Calculated properties

formula & symmetry & functional & remark & highest Γ-point phonon frequency [cm^-1] \\
\hline
SnO & Pmn2$_1$ & rVV10 & without LO-TO splitting & 460 \\
V$_2$ZrN & P4/nmm & HSE06 & without LO-TO splitting & 538 \\
Sn$_2$HfS$_4$Se$_2$ & P-3m1 & HSE06+D3(BJ) & without LO-TO splitting & 355 \\
SrLi2 & P6/mmm & LDA & without LO-TO splitting & 299 \\